DFT results

We ran r2SCAN+rVV10 on Cs4GeTe4 (space group P-43n, #218) and found that its unit-cell volume (Z = 8) is 3475 Å³.